First-principles data

According to DFT (r2SCAN), CsSnS3 (P-1) has a r2SCAN high-frequency relative permittivity of 4.35.
According to r²SCAN with spin–orbit coupling, C26H26F6N8O6Si (P-1) has a hole-band spin splitting of 0.00 meV, a k-linear spin-splitting coefficient of the valence band of 0.00 eV Å, a magnitude of the conduction-band spin splitting of 0.00 meV and a linear spin-splitting coefficient of the conduction band of 0.00 eV Å.
According to r²SCAN+rVV10, C12H11IO (P-1) has a V_zz at the O nucleus of -18.8 ×10²¹ V/m², an EFG asymmetry parameter η at the O site of 0.94, a magnitude of e²qQ/h at the O site of 11.6 MHz, a position of the highest-frequency peak in the oxygen NQR spectrum of 3.11 MHz, a V_zz at the I nucleus of 104 ×10²¹ V/m² and an EFG asymmetry parameter η at the I site of 0.11.
According to DFT (r2SCAN), Ta2Ni9Ir (P-1) has a plasma frequency ω_p of 2.75 eV, a v_F,rms of 2.08 ×10⁵ m/s, an electrical resistivity times electron MFP of 14.6 ×10⁻¹⁶ Ω m², a ħω_p,min of 2.57 eV, a maximum Drude plasma frequency of 2.89 eV and a resistivity × MFP along the best axis of 13.3 ×10⁻¹⁶ Ω m².